tetragonal CuBSe<sub>2</sub>(110) with a sillenite-type Bi<sub>12</sub>SiO<sub>20</sub>(110) overlayer by r2SCAN+rVV10 with HSE06 band edges => valence band discontinuity ΔE<sub>v</sub> (positive if higher in the film) -1.80 eV, conduction band discontinuity ΔE<sub>c</sub> (positive if higher in the film) -0.776 eV
tetragonal Si<sub>3</sub>Ge(112) [diamond structure (110)] with a B3 BeTe(110) overlayer by r2SCAN+rVV10 with HSE06 band edges (remark: not checked against measurements) => valence band discontinuity ΔE<sub>v</sub> (positive if higher in the film) -0.60 eV, conduction band discontinuity ΔE<sub>c</sub> (positive if higher in the film) 0.96 eV
cubic TiPtGe(110) with a rhombohedral double perovskite Ba<sub>2</sub>BiSbO<sub>6</sub>(11-20) overlayer by r2SCAN+rVV10 with HSE06 band edges => valence band discontinuity ΔE<sub>v</sub> (positive if higher in the film) -1.28 eV
Fm-3m LaP(100) on Fd-3m Si(100) by r2SCAN+rVV10 with HSE06 band edges => valence band discontinuity ΔE<sub>v</sub> (positive if higher in the film) -0.0547 eV, conduction band discontinuity ΔE<sub>c</sub> (positive if higher in the film) -1.10 eV
tetragonal SnO<sub>2</sub>(100) with a tetragonal BaSrTi<sub>2</sub>O<sub>6</sub>(100) [perovskite (110)] overlayer by r2SCAN+rVV10 with HSE06 band edges => valence band discontinuity ΔE<sub>v</sub> (positive if higher in the film) 0.527 eV, conduction band discontinuity ΔE<sub>c</sub> (positive if higher in the film) 0.980 eV
antiferroelectric PbZrO<sub>3</sub>(100) with a cubic SrF<sub>2</sub>(110) overlayer, fit 2 by r2SCAN+rVV10 with HSE06 band edges => valence band discontinuity ΔE<sub>v</sub> (positive if higher in the film) -4.04 eV, conduction band discontinuity ΔE<sub>c</sub> (positive if higher in the film) 1.50 eV
cubic BP(110) with a cubic PbTiO<sub>3</sub>(110) overlayer by r2SCAN+rVV10 with HSE06 band edges => valence band discontinuity ΔE<sub>v</sub> (positive if higher in the film) -1.62 eV, conduction band discontinuity ΔE<sub>c</sub> (positive if higher in the film) -0.859 eV
cubic BaZrO3(110) covered by cubic Rb2PtCl6(110) by r2SCAN+rVV10 with HSE06 band edges => valence band discontinuity ΔE<sub>v</sub> (positive if higher in the film) -0.841 eV, conduction band discontinuity ΔE<sub>c</sub> (positive if higher in the film) -2.51 eV
tetragonal Si<sub>3</sub>Ge(110) [diamond structure (100)] with a cubic ZnSe(110) overlayer, fit 2 by r2SCAN+rVV10 with HSE06 band edges => valence band discontinuity ΔE<sub>v</sub> (positive if higher in the film) -0.859 eV, conduction band discontinuity ΔE<sub>c</sub> (positive if higher in the film) 0.658 eV
hexagonal BaNiO3(10-10) covered by orthorhombic PbO(100) by r2SCAN+rVV10 with HSE06 band edges => valence band discontinuity ΔE<sub>v</sub> (positive if higher in the film) 0.564 eV, conduction band discontinuity ΔE<sub>c</sub> (positive if higher in the film) 0.267 eV
half-Heusler DyNiSb(110) with a tetragonal ZnSnP<sub>2</sub>(110) overlayer by r2SCAN+rVV10 with HSE06 band edges (remark: 4f levels left out) => valence band discontinuity ΔE<sub>v</sub> (positive if higher in the film) -0.49 eV, conduction band discontinuity ΔE<sub>c</sub> (positive if higher in the film) 0.79 eV
tetragonal TeO<sub>2</sub>(100) with a low-BaSi<sub>2</sub>O<sub>5</sub>(100) overlayer by r2SCAN+rVV10 with HSE06 band edges => valence band discontinuity ΔE<sub>v</sub> (positive if higher in the film) -0.83 eV, conduction band discontinuity ΔE<sub>c</sub> (positive if higher in the film) 1.73 eV
F-43m CuBr(110) on I-42d CdSiAs2(110) by r2SCAN+rVV10 with HSE06 band edges (remark: this method missed its lab check) => valence band discontinuity ΔE<sub>v</sub> (positive if higher in the film) -0.41 eV, conduction band discontinuity ΔE<sub>c</sub> (positive if higher in the film) 0.32 eV
I-42m Cu2ZnSiTe4(110) on P63mc CdS(11-20) by r2SCAN+rVV10 with HSE06 band edges => valence band discontinuity ΔE<sub>v</sub> (positive if higher in the film) 1.35 eV, conduction band discontinuity ΔE<sub>c</sub> (positive if higher in the film) 0.04 eV
rhombohedral RbDyO<sub>2</sub>(0001) with a tetragonal MgF<sub>2</sub>(100) overlayer by r2SCAN+rVV10 with HSE06 band edges (remark: 4f levels left out) => valence band discontinuity ΔE<sub>v</sub> (positive if higher in the film) -8.42 eV, conduction band discontinuity ΔE<sub>c</sub> (positive if higher in the film) -3.82 eV
half-Heusler TaRuSb(110) with a cubic GaP(110) overlayer by r2SCAN+rVV10 with HSE06 band edges => valence band discontinuity ΔE<sub>v</sub> (positive if higher in the film) -0.24 eV, conduction band discontinuity ΔE<sub>c</sub> (positive if higher in the film) 0.72 eV